crystal & symmetry & functional & result \\
\hline
CsY(SeO3)2 & Pa-3, no. 205 & r²SCAN & average on-site harmonic force constant for cesium 34 N/m; average on-site harmonic force constant for yttrium 218 N/m; average on-site harmonic force constant for selenium 560 N/m; average on-site harmonic force constant for oxygen 214 N/m \\
YFeSi & P4/nmm & r²SCAN & average on-site harmonic force constant for yttrium 121 N/m; average on-site harmonic force constant for iron 120 N/m; average on-site harmonic force constant for silicon 140 N/m \\
La3AlVS7 & P63 & r²SCAN & average on-site harmonic force constant for lanthanum 114 N/m; average on-site harmonic force constant for aluminum 215 N/m; average on-site harmonic force constant for vanadium 136 N/m; average on-site harmonic force constant for sulfur 116 N/m \\
beta-indium monoselenide & - & r²SCAN+rVV10 & average on-site harmonic force constant for indium 127 N/m; average on-site harmonic force constant for selenium 113 N/m \\
Ga3AlP4 & I-42m, no. 121 & r²SCAN & average on-site harmonic force constant for gallium 170 N/m; average on-site harmonic force constant for aluminum 186 N/m; average on-site harmonic force constant for phosphorus 204 N/m \\
Ba2SiO4 & P21/m & r²SCAN & average on-site harmonic force constant for barium 104 N/m; average on-site harmonic force constant for silicon 735 N/m; average on-site harmonic force constant for oxygen 234 N/m \\
C6H4CuN5 & P-1 & r²SCAN+rVV10 & average on-site harmonic force constant for copper 94 N/m; average on-site harmonic force constant for carbon 803 N/m; average on-site harmonic force constant for nitrogen 588 N/m; average on-site harmonic force constant for hydrogen 230 N/m \\
LiUO3 & R3c & r²SCAN+U & average on-site harmonic force constant for lithium 61 N/m; average on-site harmonic force constant for uranium 458 N/m; average on-site harmonic force constant for oxygen 146 N/m \\
Rb2Mn3Se4 & Ibam, no. 72 & r²SCAN+rVV10 & average on-site harmonic force constant for rubidium 26 N/m; average on-site harmonic force constant for manganese 110 N/m; average on-site harmonic force constant for selenium 100 N/m \\
Na5Zr2F13 & C2/m, no. 12 & r²SCAN & average on-site harmonic force constant for sodium 51 N/m; average on-site harmonic force constant for zirconium 497 N/m; average on-site harmonic force constant for fluorine 115 N/m \\
Na2ZnS2 & Ibam & r²SCAN & average on-site harmonic force constant for sodium 32 N/m; average on-site harmonic force constant for zinc 111 N/m; average on-site harmonic force constant for sulfur 97 N/m \\
Ba2AgPtO6 & I4/m & r²SCAN & average on-site harmonic force constant for silver 147 N/m; average on-site harmonic force constant for barium 82 N/m; average on-site harmonic force constant for platinum 578 N/m; average on-site harmonic force constant for oxygen 126 N/m \\
CuWO4 & P-1 & r²SCAN & average on-site harmonic force constant for copper 204 N/m; average on-site harmonic force constant for tungsten 810 N/m; average on-site harmonic force constant for oxygen 271 N/m \\
CuScSnS4 & Imma & r²SCAN & average on-site harmonic force constant for copper 56 N/m; average on-site harmonic force constant for scandium 132 N/m; average on-site harmonic force constant for tin 156 N/m; average on-site harmonic force constant for sulfur 127 N/m \\
Co4B6O13 & I-43m, no. 217 & r²SCAN+U & average on-site harmonic force constant for cobalt 212 N/m; average on-site harmonic force constant for boron 501 N/m; average on-site harmonic force constant for oxygen 395 N/m \\
ScAlTeO6 & P-31c, no. 163 & r²SCAN & average on-site harmonic force constant for scandium 199 N/m; average on-site harmonic force constant for aluminum 325 N/m; average on-site harmonic force constant for tellurium 804 N/m; average on-site harmonic force constant for oxygen 258 N/m \\
LaGeS3 & P21/c, no. 14 & r²SCAN & average on-site harmonic force constant for lanthanum 90 N/m; average on-site harmonic force constant for germanium 278 N/m; average on-site harmonic force constant for sulfur 117 N/m \\
Ba2RuOF6 & Cc, no. 9 & r²SCAN & average on-site harmonic force constant for barium 92 N/m; average on-site harmonic force constant for ruthenium 633 N/m; average on-site harmonic force constant for oxygen 282 N/m; average on-site harmonic force constant for fluorine 95 N/m \\
KNbO(P2O7) & P21/c, no. 14 & r²SCAN & average on-site harmonic force constant for potassium 29 N/m; average on-site harmonic force constant for niobium 608 N/m; average on-site harmonic force constant for phosphorus 1025 N/m; average on-site harmonic force constant for oxygen 359 N/m \\
norrishite (KLiMn2Si4O12) & - & r²SCAN+U & average on-site harmonic force constant for potassium 21 N/m; average on-site harmonic force constant for lithium 52 N/m; average on-site harmonic force constant for manganese 340 N/m; average on-site harmonic force constant for silicon 751 N/m; average on-site harmonic force constant for oxygen 333 N/m \\
β-mercury tetraborate & - & r²SCAN & average on-site harmonic force constant for mercury 85 N/m; average on-site harmonic force constant for boron 499 N/m; average on-site harmonic force constant for oxygen 419 N/m \\
Bi2CoSnO6 & P21/c, no. 14 & r²SCAN+U & average on-site harmonic force constant for bismuth 175 N/m; average on-site harmonic force constant for cobalt 139 N/m; average on-site harmonic force constant for tin 394 N/m; average on-site harmonic force constant for oxygen 146 N/m \\
Sr2Ni(BO3)2 & C2/m & r²SCAN+U & average on-site harmonic force constant for strontium 124 N/m; average on-site harmonic force constant for nickel 178 N/m; average on-site harmonic force constant for boron 608 N/m; average on-site harmonic force constant for oxygen 299 N/m \\
Ba4FeRuO8 & Cmmm & r²SCAN+U & average on-site harmonic force constant for barium 113 N/m; average on-site harmonic force constant for iron 187 N/m; average on-site harmonic force constant for ruthenium 513 N/m; average on-site harmonic force constant for oxygen 137 N/m \\